Calculated properties

r²SCAN predicts that Hg$_2$Cd$_2$MgSe$_5$ [Imm2] has a conduction-band effective mass of 0.07 m₀.

revTPSS predicts that ZnCaO$_2$ [Pmmn] has a conduction-band effective mass of 0.29 m₀.

r2SCAN+rVV10 gives AuRbBrCl$_2$ [C2/m] a conduction-band effective mass of 0.30 m₀.

r2SCAN+U predicts that CrPdLiO$_4$ [Imma] has a conduction-band effective mass of 1.10 m₀.